Calculated properties

NbFe2Ni5 in I4/mmm, #139 was studied in r2SCAN, where its net moment equals 0.82 μB per atom.

Within r2SCAN+rVV10, TiTc2Sb in Fm-3m is found to have a bulk modulus of 233 GPa.

Within r2SCAN+rVV10 with HSE06 band edges, N on O's site in C7H7LiO4 in P21/c (site 4e at 0.24 0.05 0.25) is found to have a transition level above valence band (+1/0) of 0.33 eV, a transition level below conduction band (+1/0) of 3.93 eV, a transition level above valence band (0/-1) of 2.14 eV and a transition level below conduction band (0/-1) of 2.13 eV.

Within MACE-MPA-0 (machine-learned potential), TaIrTiAl in F-43m, #216 (remark: not the ground state) is found to have a lowest optical phonon at the zone centre (negative if imaginary) of 106.6 cm⁻¹.

chalcopyrite MgGeP2 was studied in r2SCAN+rVV10 for the defects, against the other code's G0W0 band edges, where its p-type doping limit above G0W0's valence-band top equals 0.77 eV and its n-type doping limit below G0W0's conduction-band bottom equals -0.02 eV.

Within r2SCAN, Ba2PdAu in P4/mmm, #123 is found to have an interband ε2 (3 eV) of 8.1 and an interband ε2 (5 eV) of 6.3.

Within PET-OMAD-S (machine-learned potential), Ga2Sn2Bi in P4/mbm is found to have a volume of 24.4 Å³ per atom.

Within r2SCAN with HSE06 band edges, Y_{i} in Y4GeO8 in Pnma, #62 (remark: further charges may be stable) is found to have a transition level above valence band (+3/+1) of 2.52 eV and a transition level below conduction band (+3/+1) of 2.48 eV.

InSbTe in R-3m was studied in r2SCAN+rVV10, where its energy of formation equals -0.26 eV per atom.

MgGaF6 in Fm-3m was studied in r2SCAN, where its bulk modulus equals 81 GPa.

AlBNP in Pmc21, #26 was studied in r2SCAN, where its bulk modulus equals 173 GPa.

Within r2SCAN, Mg2TeO5 in C2/c, #15 (temperature: 300 K) is found to have a lattice thermal conductivity of 10 W/(m K), an isotopically pure lattice thermal conductivity of 11 W/(m K), a lattice thermal conductivity in 100 nm grains of 6.7 W/(m K), a lattice thermal diffusivity of 3.9 mm²/s, an isochoric heat capacity of 2.69 MJ/(m³ K) and a heat capacity weighted anharmonic linewidth percent of frequency of 1.5.

Hg3AsS4Br in P63mc was studied in HSE06+D3, where its energy of formation equals -0.29 eV per atom.

The (1 0 0) facet of α-NbPt3 (outermost layer NbPt3, subsurface NbPt3) was studied in r2SCAN, where its tensile surface stress averaged over directions equals 3.4 N/m.

Within r2SCAN, the (1 0 0) facet of Sc5Co2In4 in Pbam, #55 (3.7 Å thick layer) is found to have a net moment of 0.22 μB per atom.

Rb2PbHgF6 in Fm-3m, #225 was studied in r2SCAN, where its energy above hull equals 35 meV/atom, its cohesive energy equals 3.41 eV/atom, its density equals 5.67 g/cm³ and its formation energy with spin-orbit coupling equals -2.363 eV/atom.

YGaSn in P3m1 was studied in r2SCAN, where its resistivity times mean free path along worst axis equals 159 ×10⁻¹⁶ Ω m².

Mo2Au2CO2 in R-3m, #166 was studied in r2SCAN, where its density equals 11.56 g/cm³, its cohesive energy equals 5.38 eV/atom and its states at Fermi level equals 0.166 per eV per atom.

BaSrSi in Pnma, #62 was studied in r2SCAN shifted to the HSE06 gap, where its calculated onset above band gap equals 0.02 eV, its onset of direct absorption at 10 per μm equals 1.38 eV, its direct absorption at 589 nm equals 44 per μm and its efficiency of an ideal solar cell 0.5 μm thick by direct absorption equals 6.8 %.

Mg2B3 in C2/m was studied in PBEsol, where its energy of formation equals 0.63 eV per atom.

Within HSE06, P on Si's site in amorphous Si2N2O (remark: this method missed its lab check in oxides; a learned potential made the glass) is found to have a standard deviation over sites of the vertical level above valence band (charge 0 to +1) of 1.01 eV, a standard deviation over sites of the vertical level above valence band (charge 0 to -1) of 0.82 eV and a standard deviation over sites of the vertical level above valence band (charge -1 to 0) of 0.43 eV.

omeiite (OsAs2) was studied in HSE06+SOC, where its undoped Seebeck coefficient (600 K) equals -262 μV/K and its undoped Seebeck coefficient (900 K) equals -233 μV/K.

AlSiCN in Pmn21, #31 was studied in r2SCAN, where its electronic permittivity equals 5.37, its lowest optical vibration at Γ equals 252 cm⁻¹, its highest vibration at Γ, with the longitudinal shift equals 984 cm⁻¹ and its mean frequency of the polar vibrations equals 700 cm⁻¹.

Within r2SCAN, ordered Al0.25In0.75N in P-43m, #215 (keeping the ScIn3N4 lattice) is found to have a lowest optical phonon at the zone centre (negative if imaginary) of 123.2 cm⁻¹.

Within r2SCAN, Ti6FeZn in I4/mmm, #139 is found to have a Curie temperature of 394 K, a mean field temperature of 481 K, a Curie Weiss temperature of 481 K and a magnon bandwidth of 200 meV.

Within HSE06, V2GaSi in P63/mmc is found to have a density of states within about 0.2 eV of the Fermi level of 0.562 states/eV per atom.

Ta2VCo9 in P4/mmm, #123 was studied in r2SCAN, where its mean interband ε2 from 800 to 2500 nm equals 31.

Within r2SCAN+U, Mg3Co3(AsO4)4 in P21/c is found to have a hole mass (along b) of 29 m_e and a hole mass (at 4° from the normal to the ab plane) of 42 m_e.

Within HSE06, In7Sn2 in P-31m, #162 ((11-20) in-plane biaxial strain of +0.8%) is found to have a calculated band gap of 0.00 eV.

Within r2SCAN, Mg5TiIr6 in Immm, #71 is found to have an absorption of a small sphere in water (400 to 700 nm) of 17 μm²/μm³ and an absorption of a small sphere in water (700 to 1350 nm) of 6.7 μm²/μm³.

Li2PbGeS3Se in Cc, #9 was studied in r2SCAN (remark: doubtful), where its hole mass (harmonic mean over directions) equals 0.601 m_e.

Sr8Ag2Zn in Cm, #8 was studied in r2SCAN, where its calculated band gap equals 0.00 eV.